First-principles data

[DFT-r2SCAN] tetragonal RuSi3Th in I4mm: free-carrier plasma frequency = 3.74 eV, √⟨v_F²⟩ = 5.43 ×10⁵ m/s, bulk resistivity × electron mean free path = 19.8 ×10⁻¹⁶ Ω m², minimum plasma energy ħω_p = 3.56 eV, ω_p,max = 4.08 eV, resistivity × MFP along the best axis = 16.4 ×10⁻¹⁶ Ω m²
[DFT-r2SCAN] cubic Nd6Pd13Zn4 in Im-3m: free-carrier plasma frequency = 2.99 eV, √⟨v_F²⟩ = 4.56 ×10⁵ m/s, bulk resistivity × electron mean free path = 25.7 ×10⁻¹⁶ Ω m²
[DFT-r2SCAN] monoclinic PtRhY3 in P21/c: free-carrier plasma frequency = 2.10 eV, √⟨v_F²⟩ = 2.39 ×10⁵ m/s, bulk resistivity × electron mean free path = 28.8 ×10⁻¹⁶ Ω m², minimum plasma energy ħω_p = 1.97 eV, ω_p,max = 2.26 eV, resistivity × MFP along the best axis = 27.4 ×10⁻¹⁶ Ω m²
[DFT-r2SCAN] hexagonal InLaPdPt in P-6m2: free-carrier plasma frequency = 4.37 eV, √⟨v_F²⟩ = 6.09 ×10⁵ m/s, bulk resistivity × electron mean free path = 16.7 ×10⁻¹⁶ Ω m², minimum plasma energy ħω_p = 2.92 eV, ω_p,max = 4.94 eV, resistivity × MFP along the best axis = 13.3 ×10⁻¹⁶ Ω m²
[DFT-r2SCAN] orthorhombic ordered ScIn0.25Al0.75 in Pmma: free-carrier plasma frequency = 2.62 eV, √⟨v_F²⟩ = 3.48 ×10⁵ m/s, bulk resistivity × electron mean free path = 26.9 ×10⁻¹⁶ Ω m², minimum plasma energy ħω_p = 2.39 eV, ω_p,max = 2.87 eV, resistivity × MFP along the best axis = 25.0 ×10⁻¹⁶ Ω m²
[DFT-r2SCAN] orthorhombic B4ErNi in Pbam: free-carrier plasma frequency = 3.26 eV, √⟨v_F²⟩ = 3.72 ×10⁵ m/s, bulk resistivity × electron mean free path = 18.3 ×10⁻¹⁶ Ω m², minimum plasma energy ħω_p = 2.25 eV, ω_p,max = 4.20 eV, resistivity × MFP along the best axis = 11.4 ×10⁻¹⁶ Ω m²
[DFT-r2SCAN] orthorhombic MgPd6Sc5 in Immm: free-carrier plasma frequency = 4.96 eV, √⟨v_F²⟩ = 5.37 ×10⁵ m/s, bulk resistivity × electron mean free path = 11.5 ×10⁻¹⁶ Ω m², minimum plasma energy ħω_p = 4.60 eV, ω_p,max = 5.60 eV, resistivity × MFP along the best axis = 9.45 ×10⁻¹⁶ Ω m²
[r2SCAN+rVV10] monoclinic SSeTeZr in P21/m: free-carrier plasma frequency = 0.81 eV, √⟨v_F²⟩ = 3.24 ×10⁵ m/s, bulk resistivity × electron mean free path = 295 ×10⁻¹⁶ Ω m², minimum plasma energy ħω_p = 0.34 eV, ω_p,max = 1.18 eV, resistivity × MFP along the best axis = 202 ×10⁻¹⁶ Ω m²
[DFT-r2SCAN] orthorhombic AlHf3Zn3 in Imm2: free-carrier plasma frequency = 3.82 eV, √⟨v_F²⟩ = 4.20 ×10⁵ m/s, bulk resistivity × electron mean free path = 15.4 ×10⁻¹⁶ Ω m², minimum plasma energy ħω_p = 2.08 eV, ω_p,max = 5.42 eV, resistivity × MFP along the best axis = 8.70 ×10⁻¹⁶ Ω m²
[DFT-r2SCAN] tetragonal Au7PdSr2 in P-4m2: free-carrier plasma frequency = 3.99 eV, √⟨v_F²⟩ = 7.78 ×10⁵ m/s, bulk resistivity × electron mean free path = 26.5 ×10⁻¹⁶ Ω m², minimum plasma energy ħω_p = 3.93 eV, ω_p,max = 4.12 eV, resistivity × MFP along the best axis = 24.4 ×10⁻¹⁶ Ω m²
[DFT-r2SCAN] orthorhombic Al5Au3Zr2 in Cmc21: free-carrier plasma frequency = 1.50 eV, √⟨v_F²⟩ = 2.40 ×10⁵ m/s, bulk resistivity × electron mean free path = 58.4 ×10⁻¹⁶ Ω m², minimum plasma energy ħω_p = 0.91 eV, ω_p,max = 1.81 eV, resistivity × MFP along the best axis = 39.4 ×10⁻¹⁶ Ω m²
[DFT-r2SCAN] cubic LaRh4Sn in F-43m: free-carrier plasma frequency = 3.28 eV, √⟨v_F²⟩ = 2.95 ×10⁵ m/s, bulk resistivity × electron mean free path = 15.6 ×10⁻¹⁶ Ω m²
[DFT-r2SCAN] orthorhombic Ir6Si5Zr3 in Pmmn: free-carrier plasma frequency = 1.90 eV, √⟨v_F²⟩ = 2.23 ×10⁵ m/s, bulk resistivity × electron mean free path = 34.4 ×10⁻¹⁶ Ω m², minimum plasma energy ħω_p = 1.81 eV, ω_p,max = 2.04 eV, resistivity × MFP along the best axis = 32.8 ×10⁻¹⁶ Ω m²
[DFT-r2SCAN] Mn3Pt12In in P4/mmm: free-carrier plasma frequency = 4.26 eV, √⟨v_F²⟩ = 3.74 ×10⁵ m/s, bulk resistivity × electron mean free path = 11.3 ×10⁻¹⁶ Ω m², minimum plasma energy ħω_p = 3.71 eV, ω_p,max = 4.51 eV, resistivity × MFP along the best axis = 10.4 ×10⁻¹⁶ Ω m²
[DFT-r2SCAN] Co6CuP4 in P-6m2: free-carrier plasma frequency = 2.01 eV, √⟨v_F²⟩ = 2.81 ×10⁵ m/s, bulk resistivity × electron mean free path = 38.2 ×10⁻¹⁶ Ω m², minimum plasma energy ħω_p = 1.92 eV, ω_p,max = 2.18 eV, resistivity × MFP along the best axis = 29.6 ×10⁻¹⁶ Ω m²
[DFT-r2SCAN] tetragonal Al2Au9Ca in I41/amd: free-carrier plasma frequency = 4.57 eV, √⟨v_F²⟩ = 6.74 ×10⁵ m/s, bulk resistivity × electron mean free path = 17.1 ×10⁻¹⁶ Ω m², minimum plasma energy ħω_p = 4.37 eV, ω_p,max = 4.94 eV, resistivity × MFP along the best axis = 15.2 ×10⁻¹⁶ Ω m²
[r2SCAN+rVV10] tetragonal La2PbSe in I41/amd: free-carrier plasma frequency = 1.55 eV, √⟨v_F²⟩ = 3.79 ×10⁵ m/s, bulk resistivity × electron mean free path = 81.0 ×10⁻¹⁶ Ω m², minimum plasma energy ħω_p = 1.53 eV, ω_p,max = 1.59 eV, resistivity × MFP along the best axis = 73.4 ×10⁻¹⁶ Ω m²
[r2SCAN+rVV10] hexagonal PtSrTe in P63/mmc: free-carrier plasma frequency = 1.17 eV, √⟨v_F²⟩ = 6.05 ×10⁵ m/s, bulk resistivity × electron mean free path = 236 ×10⁻¹⁶ Ω m², minimum plasma energy ħω_p = 0.43 eV, ω_p,max = 1.41 eV, resistivity × MFP along the best axis = 171 ×10⁻¹⁶ Ω m²
[DFT-r2SCAN] Ti2Mn in I4/mmm: free-carrier plasma frequency = 3.59 eV, √⟨v_F²⟩ = 3.25 ×10⁵ m/s, bulk resistivity × electron mean free path = 14.0 ×10⁻¹⁶ Ω m², minimum plasma energy ħω_p = 3.34 eV, ω_p,max = 3.71 eV, resistivity × MFP along the best axis = 13.2 ×10⁻¹⁶ Ω m²
[DFT-r2SCAN] tetragonal ordered Mg0.5Zn1.5Zr in P4/mmm: free-carrier plasma frequency = 4.41 eV, √⟨v_F²⟩ = 4.86 ×10⁵ m/s, bulk resistivity × electron mean free path = 13.8 ×10⁻¹⁶ Ω m², minimum plasma energy ħω_p = 3.22 eV, ω_p,max = 4.90 eV, resistivity × MFP along the best axis = 11.3 ×10⁻¹⁶ Ω m²
[DFT-r2SCAN] orthorhombic B2Ti2Zn in Cmmm: free-carrier plasma frequency = 3.66 eV, √⟨v_F²⟩ = 4.46 ×10⁵ m/s, bulk resistivity × electron mean free path = 17.4 ×10⁻¹⁶ Ω m², minimum plasma energy ħω_p = 3.28 eV, ω_p,max = 3.90 eV, resistivity × MFP along the best axis = 15.3 ×10⁻¹⁶ Ω m²
[DFT-r2SCAN] BaNi2Bi2 in I4/mmm: free-carrier plasma frequency = 3.69 eV, √⟨v_F²⟩ = 4.87 ×10⁵ m/s, bulk resistivity × electron mean free path = 18.0 ×10⁻¹⁶ Ω m², minimum plasma energy ħω_p = 2.98 eV, ω_p,max = 3.99 eV, resistivity × MFP along the best axis = 15.7 ×10⁻¹⁶ Ω m²
[DFT-r2SCAN] rhombohedral MgO8Rh3Zn2 in R-3m: free-carrier plasma frequency = 0.61 eV, √⟨v_F²⟩ = 1.18 ×10⁵ m/s, bulk resistivity × electron mean free path = 166 ×10⁻¹⁶ Ω m², minimum plasma energy ħω_p = 0.10 eV, ω_p,max = 0.75 eV, resistivity × MFP along the best axis = 112 ×10⁻¹⁶ Ω m²
[DFT-r2SCAN] orthorhombic NiPY2 in Amm2: free-carrier plasma frequency = 2.82 eV, √⟨v_F²⟩ = 3.16 ×10⁵ m/s, bulk resistivity × electron mean free path = 21.4 ×10⁻¹⁶ Ω m², minimum plasma energy ħω_p = 1.93 eV, ω_p,max = 3.79 eV, resistivity × MFP along the best axis = 13.1 ×10⁻¹⁶ Ω m²
[DFT-r2SCAN] trigonal Mg12Sn7Sr2 in P-3: free-carrier plasma frequency = 0.65 eV, √⟨v_F²⟩ = 1.83 ×10⁵ m/s, bulk resistivity × electron mean free path = 250 ×10⁻¹⁶ Ω m², minimum plasma energy ħω_p = 0.51 eV, ω_p,max = 0.86 eV, resistivity × MFP along the best axis = 144 ×10⁻¹⁶ Ω m²
[DFT-r2SCAN] tetragonal Al5AuRu4 in P4/mmm: free-carrier plasma frequency = 5.65 eV, √⟨v_F²⟩ = 5.58 ×10⁵ m/s, bulk resistivity × electron mean free path = 10.4 ×10⁻¹⁶ Ω m², minimum plasma energy ħω_p = 4.31 eV, ω_p,max = 6.21 eV, resistivity × MFP along the best axis = 8.26 ×10⁻¹⁶ Ω m²
[DFT-r2SCAN] IrPdB in Fdd2: free-carrier plasma frequency = 3.34 eV, √⟨v_F²⟩ = 3.61 ×10⁵ m/s, bulk resistivity × electron mean free path = 16.9 ×10⁻¹⁶ Ω m², minimum plasma energy ħω_p = 2.72 eV, ω_p,max = 3.67 eV, resistivity × MFP along the best axis = 14.3 ×10⁻¹⁶ Ω m²
[DFT-r2SCAN] hexagonal CoPY in P63/mmc: free-carrier plasma frequency = 4.32 eV, √⟨v_F²⟩ = 4.69 ×10⁵ m/s, bulk resistivity × electron mean free path = 13.1 ×10⁻¹⁶ Ω m², minimum plasma energy ħω_p = 1.82 eV, ω_p,max = 5.13 eV, resistivity × MFP along the best axis = 9.42 ×10⁻¹⁶ Ω m²
[r2SCAN+rVV10] trigonal ordered NbTe0.5Se1.5 in P3m1: free-carrier plasma frequency = 1.39 eV, √⟨v_F²⟩ = 2.18 ×10⁵ m/s, bulk resistivity × electron mean free path = 63.6 ×10⁻¹⁶ Ω m², minimum plasma energy ħω_p = 0.96 eV, ω_p,max = 1.57 eV, resistivity × MFP along the best axis = 51.9 ×10⁻¹⁶ Ω m²
[DFT-r2SCAN] hexagonal CuHfSn in P63mc: free-carrier plasma frequency = 3.38 eV, √⟨v_F²⟩ = 5.00 ×10⁵ m/s, bulk resistivity × electron mean free path = 23.0 ×10⁻¹⁶ Ω m², minimum plasma energy ħω_p = 2.31 eV, ω_p,max = 4.85 eV, resistivity × MFP along the best axis = 12.0 ×10⁻¹⁶ Ω m²
[DFT-r2SCAN] rhombohedral Fe4V3Zn in R-3m: free-carrier plasma frequency = 3.15 eV, √⟨v_F²⟩ = 2.43 ×10⁵ m/s, bulk resistivity × electron mean free path = 13.6 ×10⁻¹⁶ Ω m², minimum plasma energy ħω_p = 3.11 eV, ω_p,max = 3.17 eV, resistivity × MFP along the best axis = 13.1 ×10⁻¹⁶ Ω m²
[DFT-r2SCAN] Ba2Hg3Pd7O14 in C2/m: free-carrier plasma frequency = 1.09 eV, √⟨v_F²⟩ = 2.29 ×10⁵ m/s, bulk resistivity × electron mean free path = 118 ×10⁻¹⁶ Ω m², minimum plasma energy ħω_p = 0.51 eV, ω_p,max = 1.37 eV, resistivity × MFP along the best axis = 66.0 ×10⁻¹⁶ Ω m²